SevenNet-l3i5 (machine-learned potential) gives GaAl3O6 [R-3] a conventional cell volume (hexagonal axes) of 287.3 Å³ and a number of formula units Z of 3.

PBEsol predicts that MoCoP [Pnma] has a cell volume V of 141.5 Å³, a number of atoms in the cell of 12 and a volume per atom of 11.79 Å³.

PBEsol gives Al5S8 [F-43m] a cell volume (52 atoms) of 948.3 Å³.

SevenNet-l3i5 (machine-learned potential) gives Li2CdSiSeTe3 [Cm] a unit-cell volume (Z = 2) of 467.9 Å³.

PBEsol gives Zr2NbIn [P4/mmm] a volume of the conventional unit cell of 82.27 Å³ and a number of formula units Z of 1.

PET-OMAD-S (machine-learned potential) gives LaY2BiTe2 [C2/m] a unit cell volume (12 atoms) of 363.3 Å³.

SevenNet-0 (machine-learned potential) gives rock-salt quicklime a cell volume V (Z = 4) of 113.3 Å³ and a volume per atom of 14.16 Å³.

r2SCAN gives Ti6AgAl [P-6m2] a cell volume (8 atoms) of 134.5 Å³ and a volume per atom of 16.81 Å³.